Calculated properties

## Sr₂Pd₄GeAs₃ (P4̄m2)
r²SCAN results
4d-projected local density of states at the Fermi level per eV per strontium atom: 0.38
4d-projected local density of states at the Fermi level per eV per palladium atom: 0.44
4s-projected local density of states at the Fermi level per eV per germanium atom: 0.14
4p-projected local density of states at the Fermi level per eV per germanium atom: 0.43
4s-projected local density of states at the Fermi level per eV per arsenic atom: 0.057
4p-projected local density of states at the Fermi level per eV per arsenic atom: 0.65

## NbCoRhPd (Pmmm)
r²SCAN results
4d-projected local density of states at the Fermi level per eV per niobium atom: 0.47
3d-projected local density of states at the Fermi level per eV per cobalt atom: 0.51
4d-projected local density of states at the Fermi level per eV per rhodium atom: 0.25
4d-projected local density of states at the Fermi level per eV per palladium atom: 0.20

## CrFe₃Rh₁₂ (P4/mmm)
r²SCAN results
3d-projected local density of states at the Fermi level per eV per chromium atom: 0.83
3d-projected local density of states at the Fermi level per eV per iron atom: 0.44
4d-projected local density of states at the Fermi level per eV per rhodium atom: 0.82

## AuSnSe₄ (C2/m)
r2SCAN+rVV10 results
5d-projected local density of states at the Fermi level per eV per gold atom: 0.20
5s-projected local density of states at the Fermi level per eV per tin atom: 0.029
5p-projected local density of states at the Fermi level per eV per tin atom: 0.022
4p-projected local density of states at the Fermi level per eV per selenium atom: 0.34